Task: estimate the r2SCAN+rVV10 result for C12H16AgBF4N4O2 (P-4).
Answer: average on-site force constant of F 216 N/m

Q: What does r2SCAN+rVV10 give for hexagonal cesium cadmium bromide?
A: The average on-site force constant of Cs is 16 N/m, the average on-site force constant of Cd is 80 N/m and the average on-site force constant of Br is 49 N/m.

Q: What does DFT-r2SCAN give for SrHfO3 (Pnma)?
A: The average on-site force constant of Sr is 106 N/m, the average on-site force constant of Hf is 380 N/m and the average on-site force constant of O is 181 N/m.

Task: estimate the r2SCAN+rVV10 result for the cesium palladium sulfide Cs2Pd3S4 (Fmmm).
Answer: average on-site force constant of Cs 29 N/m, average on-site force constant of Pd 190 N/m and average on-site force constant of S 134 N/m

Task: estimate the DFT-r2SCAN result for L21 Ni2MnSn.
Answer: average on-site force constant of Ni 84 N/m, average on-site force constant of Mn 118 N/m and average on-site force constant of Sn 173 N/m

Task: estimate the DFT-r2SCAN result for the nickel platinum silicide NiPt3Si4 (P2_1/m).
Answer: average on-site force constant of Ni 120 N/m, average on-site force constant of Pt 188 N/m and average on-site force constant of Si 162 N/m

Task: estimate the DFT-r2SCAN result for Ca4BiPO (I4mm).
Answer: average on-site force constant of Ca 88 N/m, average on-site force constant of Bi 80 N/m, average on-site force constant of P 73 N/m and average on-site force constant of O 128 N/m

Q: What does r2SCAN+rVV10 give for the mercury cadmium selenide Hg2CdSe3 (Cc)?
A: The average on-site force constant of Hg is 66 N/m, the average on-site force constant of Cd is 86 N/m and the average on-site force constant of Se is 112 N/m.

Task: estimate the DFT-r2SCAN result for MgZrTeO6 (P-31c).
Answer: average on-site force constant of Mg 85 N/m, average on-site force constant of Zr 357 N/m, average on-site force constant of Te 756 N/m and average on-site force constant of O 228 N/m

Task: estimate the r2SCAN+rVV10 result for BaMg2Se3 (Immm).
Answer: average on-site force constant of Ba 49 N/m, average on-site force constant of Mg 81 N/m and average on-site force constant of Se 87 N/m

Q: What does DFT-r2SCAN give for the Mo-Al compound Mo3Al8 (C2/m)?
A: The average on-site force constant of Mo is 262 N/m and the average on-site force constant of Al is 154 N/m.

Q: What does DFT-r2SCAN give for TiFeRuSn (F-43m)?
A: The average on-site force constant of Ti is 157 N/m, the average on-site force constant of Fe is 154 N/m, the average on-site force constant of Ru is 228 N/m and the average on-site force constant of Sn is 230 N/m.